DFT results

compound & symmetry & theory & result \\
\hline
Hf1 S4 Sn1 & R-3m & SevenNet-0 (machine-learned potential) & unit cell volume (hexagonal axes, 18 atoms) 380.5 Å³ \\
hcp osmium & - & DFT (LDA) & volume of the unit cell 27.38 Å³; number of atoms in the cell 2 \\
In1 Pd12 Y3 & P4/mmm & DFT (r2SCAN) & unit-cell volume (16 atoms) 270.2 Å³ \\
Al1 As1 Ga1 N1 & P3m1 & PW91 & cell volume 69.38 Å³; number of atoms in the cell 4; volume per atom 17.34 Å³ \\
LiMgSc5V2N8 & P3m1 & DFT (PBEsol) & cell volume V 172.7 Å³; number of formula units Z 1; volume per atom 10.16 Å³ \\
Cl8 Ga2 Sr1 & P2/c & r2SCAN+rVV10 & cell volume (22 atoms) 601.7 Å³ \\
Al1 Mo12 Ti1 & P2/m & DFT (r2SCAN) & cell volume V (Z = 1) 218.2 Å³ \\
P2 Pb1 Si1 & P3m1 & DFT (LDA) & unit cell volume (4 atoms) 100.6 Å³ \\
Ru1 S4 Si1 & Cmmm & DFT (PBEsol) & unit-cell volume (Z = 2) 201.3 Å³ \\
Ba2ZnBi2 & Ibam & DFT (r2SCAN) & unit cell volume 760.7 Å³; number of formula units Z 4; volume per atom 38.04 Å³ \\
Cu5 Ni1 O8 & R-3m & DFT (PBE) & cell volume (hexagonal axes) 430.7 Å³; number of formula units Z 3; volume per atom 10.26 Å³ \\
Cd1 Y2 & I4/mmm & r2SCAN+rVV10 & cell volume V (Z = 2) 170.0 Å³; volume per atom 28.33 Å³ \\
O6 Pb2 Sn1 Ti1 & P4mm & DFT (PBE) & volume of the unit cell 137.7 Å³; number of formula units Z 1 \\
Ag1 Al2 Co8 Nb1 & P3m1 & PET-OMat-S (machine-learned potential) & cell volume (12 atoms) 149.3 Å³; volume per atom 12.44 Å³ \\
Cd3 Se4 Te1 Zn2 & Imm2 & Stillinger-Weber (force field) & conventional cell volume 533.4 Å³; number of formula units Z 2; volume per atom 26.67 Å³ \\
potassium hexahydroxostannate (K2Sn(OH)6) & R-3 & DFT (r2SCAN) & conventional cell volume (hexagonal axes) 468.9 Å³; number of atoms in the cell 45; volume per atom 10.42 Å³ \\
AgCu2 & I4/mmm & vdW-DF-C09 & unit cell volume (Z = 2) 79.23 Å³ \\
B3 Ga2 In1 N6 & P3m1 & DFT (PBE) & unit-cell volume (12 atoms) 112.8 Å³; volume per atom 9.401 Å³ \\
Cd1 Hg1 S2 & Cm & DFT (PBEsol) & unit cell volume 400.4 Å³; number of formula units Z 4 \\
ordered CaSe0.5Te0.5 & P4/mmm & DFT (r2SCAN) & unit cell volume 118.2 Å³; number of atoms in the cell 4 \\
Nd5 O12 V2 & P-1 & r2SCAN+U & conventional cell volume (Z = 1) 271.9 Å³ \\
Sc3Pd2 & P4/mmm & DFT (PBEsol) & volume of the unit cell 187.1 Å³; number of atoms in the cell 10 \\
Cu8 K1 Si8 Tb3 & P4/mmm & DFT (r2SCAN) & unit-cell volume 319.8 Å³; number of atoms in the cell 20 \\
Hf2 S6 Zr1 & Immm & DFT (PBE) & volume of the conventional unit cell 363.3 Å³; number of formula units Z 2 \\